DFT results

formula & symmetry & case & theory & remark & result \\
\hline
Cr1 Mn1 O8 Sb2 & Cmmm & calculated at 300 K & r2SCAN+U & - & median speed (heat carriers along the best direction) 3.4 km/s; median lifetime (heat carriers along the best direction) 8.1 ps \\
Pd2PtBi6 & P-31m & - & r2SCAN+rVV10 & - & states at the Fermi level 0.48 per eV per atom \\
trinickel aluminide/a-HfO₂ gate stack & - & - & r²SCAN & a learned potential made the glass & work function of the parted electrode 4.33 eV; unrelaxed work of separation 2.05 J/m² \\
alpha′-NaV₂O₅ & - & - & r2SCAN0 & - & spin moment of V 0.42 μB \\
Ca3LaAg2 & Pmc21 & - & r²SCAN & - & electrons per atom (filled shells, La 5d) 2.6; band centre from the Fermi level (filled shells, La 5d) -1.07 eV; electrons per atom (filled shells, La 4f) 0.1; band centre from the Fermi level (filled shells, La 4f) -1.24 eV; electrons per atom (filled shells, Ag 4d) 9.8; band centre from the Fermi level (filled shells, Ag 4d) -5.00 eV \\
GaBPAs & R3m & - & BEEF-vdW & without LO-TO splitting & top optical phonon 696 cm⁻¹ \\
Hg2CdZnS4 & I-42m & - & HSE & - & calculated band gap 1.40 eV \\
Ag1 Cu3 Rh2 & P4/mmm & - & GGA-PBEsol & without LO-TO splitting & top optical phonon 257 cm⁻¹ \\
Cl8 H2 Li1 Pu1 & P1̄ & - & r2SCAN+rVV10 & - & mean Bader charge (Li) 0.91 e; mean Bader charge (Pu) 2.28 e; mean Bader charge (H) 0.35 e; mean Bader charge (Cl) -0.49 e \\
Br4 Ho4 Os1 & C2/c & - & r2SCAN+rVV10 & 4f levels left out & energy above hull 0.0 meV/atom; density 7.82 g/cm³; formation energy with spin-orbit coupling -1.487 eV/atom \\
Th3P4-type Sm₃S₄ & - & fixed La₃S₄ cell & GGA-PBEsol & - & net moment 2.29 μB per atom \\
C12H10Cl2N6O8 & P-1 & - & r2SCAN+rVV10 & - & distance to the next valence band 0.81 eV \\
C₁₇H₉Cl₂NO₃Pb & P1̄ & - & r2SCAN+rVV10 & - & calculated least direct gap 1.75 eV; calculated band gap with spin-orbit coupling 1.74 eV \\
Cl12 Mn1 V5 & C2/m & - & r2SCAN+U+rVV10 & - & energy of formation -1.62 eV per atom \\
Ce1 H1 Se1 & P6₃/mmc & - & MACE-MPA-0 (machine-learned potential) & without LO-TO splitting & top optical phonon 1006 cm⁻¹ \\
Co2 Ga1 Sc3 & P4/mmm & -3.6% uniaxial deformation along [001] & HSE & without LO-TO splitting & top optical phonon 283 cm⁻¹ \\
Cs2Li2CeO4 & C2/m & - & r²SCAN & - & mean Bader charge (Cs) 0.79 e; mean Bader charge (Li) 0.88 e; mean Bader charge (Ce) 2.26 e; mean Bader charge (O) -1.40 e \\
Mo1 O2 Sc1 & C2/c & - & r2SCAN+U & - & bulk modulus 141 GPa \\
pyrite-type SnO₂ & Pa3̄ & +1% uniaxial deformation along [111] & rigid-ion Morse (force field) & - & lowest optical phonon at the zone centre (negative if imaginary) 127.8 cm⁻¹ \\
Bi1 In2 S6 Sb1 & Pm & - & GGA-PBEsol & - & volume 24.7 Å³ per atom \\
Co1 Fe4 V1 & P4/mmm & - & r²SCAN & - & field gradient Vzz (V) 0.94 ×10²¹ V/m²; field gradient's asymmetry (V) 0.00; quadrupole coupling size (V) 1.19 MHz; highest NQR line (V) 0.255 MHz; field gradient Vzz (Co) -0.86 ×10²¹ V/m²; field gradient's asymmetry (Co) 0.00 \\
Sc12RuAl3 & P4/mmm & - & r²SCAN & - & states at the Fermi level per eV per atom of its element (Sc 3d) 0.81; states at the Fermi level per eV per atom of its element (Ru 4d) 0.49; states at the Fermi level per eV per atom of its element (Al 3p) 0.20 \\
Cd1 Mg1 S1 Se1 & P3m1 & - & r2SCAN+rVV10 & - & bulk modulus 57 GPa \\
H8 Li3 N4 Na1 & I4̄ & - & r²SCAN & without LO-TO splitting & top optical phonon 3488 cm⁻¹ \\